Li3CrI6 in C2/m
functional: r2SCAN with spin-orbit coupling, self-consistent
MAE per unit volume K in r2SCAN with self-consistent spin-orbit coupling: 0.17 MJ/m³
self-consistent r2SCAN magnetic anisotropy energy per magnetic atom: 0.326 meV

hexagonal ordered Rb₀.₅Li₀.₅OsO₃ in P6₃/mcm
functional: r2SCAN with spin-orbit coupling, self-consistent
MAE per unit volume K in r2SCAN with self-consistent spin-orbit coupling: 40.07 MJ/m³
self-consistent r2SCAN magnetic anisotropy energy per magnetic atom: 19.51 meV

rhombohedral NaRuCl₆ in R-3m
functional: r2SCAN with spin-orbit coupling, self-consistent
MAE per unit volume K in r2SCAN with self-consistent spin-orbit coupling: 0.15 MJ/m³
self-consistent r2SCAN magnetic anisotropy energy per magnetic atom: 0.209 meV

rhombohedral Mn₂Ir₄ZnGa in R-3m
functional: r2SCAN with spin-orbit coupling, self-consistent
MAE per unit volume K in r2SCAN with self-consistent spin-orbit coupling: 17.42 MJ/m³
self-consistent r2SCAN magnetic anisotropy energy per magnetic atom: 5.972 meV